First-principles data

compound  space group  method  result
LuNbO4  P21/c  r²SCAN  cell volume 152.8 Å³; number of atoms in the cell 12
BaSb4O6  P4/mmm  MACE-MPA-0 (machine-learned potential)  cell volume (Z = 1) 181.9 Å³
GaAl5P5N  P3m1  PET-OMat-S (machine-learned potential)  unit cell volume (Z = 1) 229.8 Å³
ZrZn2Sb  I-4m2  MACE-MPA-0 (machine-learned potential)  unit-cell volume 148.0 Å³; number of atoms in the cell 8; volume per atom 18.50 Å³